First-principles data

Crystal  Symmetry  Theory  Result
Sc2Co3Ge  P63/mmc, no. 194  AM05  conventional cell volume 161.8 Å³; number of atoms in the cell 12; volume per atom 13.49 Å³
Pb2MgSbP  Cmc21, no. 36  DFT-PBEsol  unit cell volume (20 atoms) 545.8 Å³
CaMg2PAs  P3m1, no. 156  hybrid DFT (HSE06)  volume of the unit cell 112.0 Å³; number of atoms in the cell 5
tetragonal BiOI  P4/nmm  DFT (r2SCAN)  unit cell volume 154.3 Å³; number of atoms in the cell 6; volume per atom 25.71 Å³